At the HSE06 level, an As-on-Te substitution (site 2 of 3) in Cd₃SeTe₂ (C222, #21) (25% As) shows a calculated largest gap near EF of 1.024 eV and a calculated E_LUMO − E_HOMO of 0.000 eV.
At the r2SCAN+rVV10 level, InAl4Sb5 (Imm2) shows a V/N of 30.2 Å³/atom.
According to LDA, CoNi₂Si₂ (I4/mmm, #139) (remark: doubtful: it includes the strain energy of another functional's geometry) has a formation energy of -0.15 eV/atom.
According to r2SCAN, a defect pair of a Ti-on-Al substitution and a C-on-Al substitution in α-Al₂O₃ (R3̄c, #167) (remark: C_Al–Ti_Al(-3) has rearranged away from the named sites) has a metastable transition level ε(2-/3-) measured from the VBM of 4.96 eV.